## Mg3BiSb (#11)
r2SCAN+rVV10 results
bulk modulus B0: 28 GPa

## SrRh2B2 (Fddd)
r2SCAN meta-GGA results
vib. free energy (50 K): 55 meV per atom
vib. free energy (100 K): 53 meV per atom
vib. free energy (200 K): 40 meV per atom
vib. free energy (298 K): 20 meV per atom
vib. free energy (600 K): -82 meV per atom
vib. free energy (1000 K): -273 meV per atom

## Sr2Ga5Ge (#63)
r2SCAN meta-GGA results
mean atomic volume: 22.6 Å³ per atom

## Sr2PdH6 (#139)
r2SCAN meta-GGA results
average atomic basin volume of strontium from Bader analysis: 17.8 Å³
average atomic basin volume of palladium from Bader analysis: 19.2 Å³
average atomic basin volume of hydrogen from Bader analysis: 8.3 Å³

## BaLaMnSnO6 (Cm)
r2SCAN+U results
spin splitting between the valence band edges: 1.21 eV
spin splitting between the conduction band edges: 1.78 eV

## alpha-tantalum metal, substitutional Pd, 1 out of 32
r2SCAN meta-GGA results
remark: doubtful
electronic density of states near the Fermi level (within about 0.4 eV): 1.164 states/eV per atom

## MoCr2 (Cmcm)
r2SCAN meta-GGA results
bare plasma frequency ωpl: 4.16 eV
root-mean-square Fermi velocity: 5.71 ×10⁵ m/s
figure of merit ρ0λ: 16.9 ×10⁻¹⁶ Ω m²
smallest principal plasma frequency: 3.24 eV
highest plasma frequency ωp in any direction: 4.59 eV
product of resistivity and electron mean free path along the most favourable axis: 13.7 ×10⁻¹⁶ Ω m²

## Cd3O2S (Cc), O vacancy, site 4a at 0.41 0.26 0.64
HSE06 hybrid DFT results
remark: further charges may be stable
(+2/+1) thermodynamic transition level above the valence band edge: 1.09 eV
(+2/+1) thermodynamic transition level below the conduction band edge: 0.05 eV
(+1/0) thermodynamic transition level above the valence band edge: 1.13 eV
(+1/0) thermodynamic transition level below the conduction band edge: 0.01 eV

## TiReSn2S8 (#12), using the ZrReSn2S8 cell parameters
r2SCAN meta-GGA results
electronic density of states near the Fermi level (within about 0.4 eV): 0.468 states/eV per atom

## RuSeS (#198)
r2SCAN meta-GGA results
Kurtz–Perry effective second-harmonic generation coefficient dKP: 9.74 pm/V
largest second-harmonic generation d coefficient for all-parallel polarisations: 13.3 pm/V
refractive index: 3.935
Miller coefficient: 0.003 pm/V

## CuAg2Au (P4mm)
r2SCAN meta-GGA results
unscreened plasma energy of the conduction electrons: 8.51 eV
lowest unscreened intraband plasma energy over electric-field directions: 7.93 eV
localised surface plasmon Q factor (−ε1/ε2) for 633 nm light: 4.7
solar absorptivity of the opaque material: 17 %
daylight transmission at 10 nm thickness: 54 %
width of the hyperbolic frequency range: 0.00 eV

## LaNiPdSbAs (#129)
r2SCAN meta-GGA results
La 5d PDOS at EF (states/eV/La atom): 0.30
La 4f PDOS at EF (states/eV/La atom): 0.092
Ni 3d PDOS at EF (states/eV/Ni atom): 0.35
Pd 4d PDOS at EF (states/eV/Pd atom): 0.31
Sb 5s PDOS at EF (states/eV/Sb atom): 0.023
Sb 5p PDOS at EF (states/eV/Sb atom): 0.40

## ScFe6Sn6 (#191)
r2SCAN meta-GGA results
Sc 3d PDOS at EF (states/eV/Sc atom): 1.16
Fe 3d PDOS at EF (states/eV/Fe atom): 0.52
Sn 5s PDOS at EF (states/eV/Sn atom): 0.038
Sn 5p PDOS at EF (states/eV/Sn atom): 0.17

## Br (P21/c)
rVV10 results
calculated Eg: 1.03 eV

## TiPdZn2 (#216)
PET-MAD-S 1.6 (machine-learned potential) results
modulus of rigidity (Hill average): 39.19 GPa
polycrystalline Young's modulus (Hill): 107.0 GPa
C11: 152.1 GPa
C12: 122.9 GPa
C44: 73.99 GPa
Voigt-Reuss-Hill Poisson ratio ν_VRH: 0.365

## Sc2ZrIn (#119)
r2SCAN meta-GGA results
ΔHf: -0.30 eV per atom

## Ba3SrCa2Te6 (#12), 300 K
r2SCAN+rVV10 results
lattice thermal conductivity along the a axis: 4.5 W m⁻¹ K⁻¹
b-axis lattice thermal conductivity: 4.3 W m⁻¹ K⁻¹
LTC along the c-axis: 4.2 W m⁻¹ K⁻¹

## SnP2O6 (tin(II) metaphosphate) (#14), (110) slab, terminated by O over O, P, 3 O, PO, SnO, PO and P
r2SCAN+rVV10 results
γ_surf: 0.36 J m-2

## Cs2SeS4 (#12)
r2SCAN+rVV10 results
S–S nearest-neighbor distance: 2.05 angstrom
first-neighbor distance r(Se–S): 2.57 angstrom
first-neighbor distance r(Cs–S): 3.54 angstrom

## LaTiNbO6 (#5)
r2SCAN meta-GGA results
stiffness matrix element C46: -8.2 GPa

## Y3ScSb2 (#71)
r2SCAN+rVV10 results
stiffness matrix element C44: 41.0 GPa
stiffness matrix element C55: 36.7 GPa
stiffness matrix element C66: 59.6 GPa

## NbRuFe4 (#216)
TM results
ΔHf: -0.07 eV per atom

## Yb2(C2O4)(HPO3)2·4H2O(010) slab (#2), terminated by H over O, O, H, H and P
r2SCAN meta-GGA results
direction-averaged surface stress (tensile positive): 0.9 N/m

## K3PuO4(OH)2·2H2O (#14)
r2SCAN+U results
hull distance: 18 meV per atom
ρ: 3.79 g/cm3

## rhombohedral PrZnPO(10-14) slab
r2SCAN meta-GGA results
γ_surf: 0.68 J m-2

## MgCdHgSnO4 (#8)
HSE06 hybrid DFT results
electronic density of states near the Fermi level (within about 0.2 eV): 0.059 states/eV per atom

## BaCu(SeO3)2 (P21/c)
r2SCAN meta-GGA results
stiffness matrix element C11: 47.4 GPa
stiffness matrix element C12: 27.7 GPa
stiffness matrix element C13: 28.4 GPa
stiffness matrix element C22: 63.4 GPa
stiffness matrix element C23: 26.9 GPa
stiffness matrix element C33: 85.4 GPa

## C2HgN2 (I-42d)
r2SCAN+D3(BJ) results
lowest ω_opt(Γ) (< 0 if imaginary): 33.89 1/cm

## Ta4C2AsP (#187)
r2SCAN meta-GGA results
average atomic basin volume of tantalum from Bader analysis: 12.2 Å³
average atomic basin volume of carbon from Bader analysis: 11.7 Å³
average atomic basin volume of arsenic from Bader analysis: 20.0 Å³
average atomic basin volume of phosphorus from Bader analysis: 18.4 Å³

## double perovskite strontium magnesium tungstate (#87)
HSE06 hybrid DFT results
ΔHf: -2.80 eV per atom

## spinel tricobalt tetrasulfide
r2SCAN meta-GGA results
modulus of elasticity in shear: 64.8 GPa
E-modulus: 162 GPa
Poisson's ratio (μ): 0.25
ρ: 4.81 g/cm3
bulk modulus B: 107 GPa
universal anisotropy index A^U: 0.04
lab value: density = 4.8 g/cm³ (linnaeite)

## LaP2 (Cc), electrons
HSE06 + SOC results
maximum PF/τ at room temperature with a Seebeck coefficient of at least 100 μV/K in magnitude: 3.2 ×10¹⁰ W/(m K² s)
maximum PF/τ at 600 K with a Seebeck coefficient of at least 100 μV/K in magnitude: 9.7 ×10¹⁰ W/(m K² s)